Calculated properties

With TM, we obtain for a (11-20)-oriented surface of BiSnIn (P3m1) (film thickness 8.5 Å) (remark: doubtful: it includes the strain energy of another functional's geometry) an E_surf of 0.5 J/m^2.

Calculations on the (110) surface of orthorhombic Na2CrO4 (Cmcm) (no spin) with DFT-r2SCAN yield an E_surf of 0.4 J/m^2.

With DFT-r2SCAN, we obtain for a (111)-oriented surface of Hf3CN (Fddd) an E_surf of 2.6 J/m^2.

With DFT-r2SCAN, we obtain for a (121)-oriented surface of SnHg2SiP4 (I-4) an E_surf of 0.7 J/m^2.

Calculations on the (111) surface of Mn3Rh (Pm-3m) (4.1 Å film) with WC (remark: doubtful: it includes the strain energy of another functional's geometry) yield an E_surf of 2.8 J/m^2.

With DFT-HSE06, we obtain for a (100)-oriented surface of RhNb4Ti4 (I4/mmm) (film thickness 9.6 Å) (remark: doubtful: it includes the strain energy of another functional's geometry) an E_surf of 1.9 J/m^2.

Calculations on a (001)-oriented surface of Zn12Mg3GeTe16 (I-4m2) with DFT-r2SCAN yield an E_surf of 0.4 J/m^2.